First-principles data

BaGa2Ge2O8 (P2_1/c, no. 14), K_Ba defect by r2SCAN with HSE06 band edges (remark: further charges may be stable) -> number of unpaired electrons in the 0 charge state 1, number of unpaired electrons in the -1 charge state 0.00
La2YRhO6 (P21/c), La vacancy by r2SCAN with HSE06 band edges (remark: further charges may be stable) -> number of unpaired electrons in the -2 charge state 1, number of unpaired electrons in the -3 charge state 0.00
Ti(SeO3)2 (P2_1/c, no. 14), Nb_Ti defect by r2SCAN with HSE06 band edges (remark: further charges may be stable) -> number of unpaired electrons in the +1 charge state 0.00, number of unpaired electrons in the 0 charge state 1
Pb2SmAl3O8 (Pn-3m, no. 224), Si_Al defect by r2SCAN with HSE06 band edges (remark: further charges may be stable; The perfect crystal gains by a distortion that a defect or a carrier set off in another calculation, so it is probably unstable at 0 K, and these numbers are for the undistorted form) -> number of unpaired electrons in the +1 charge state 0.00, number of unpaired electrons in the 0 charge state 1